{"formula": "triclinic VLaN3", "sg": "#1", "xc": "r2SCAN", "powder d [pm/V]": 71.6, "largest d with pump and harmonic polarised alike [pm/V]": 148, "Miller ratio [pm/V]": 0.087}
{"formula": "zinc monoselenide", "case": "+2.25% [110]/[001] shear strain", "xc": "HSE06", "theoretical smallest direct gap [eV]": 2.363, "observed": "unstrained ZnSe (zincblende, F-43m): band gap 2.82 eV (direct)"}
{"formula": "rhombohedral ZnCaTeS", "sg": "#160", "case": "(10-14)-oriented surface", "xc": "r2SCAN", "surface energy [J/m²]": 0.40}
{"formula": "trigonal YLaGeCl2", "sg": "#156", "xc": "r²SCAN+rVV10 shifted to the HSE06 gap", "theoretical onset above band gap [eV]": 0.35, "onset of direct absorption at 10 per μm [eV]": 1.07, "direct absorption at 589 nm [per μm]": 27, "efficiency of an ideal solar cell 0.5 μm thick by direct absorption [%]": 15.4}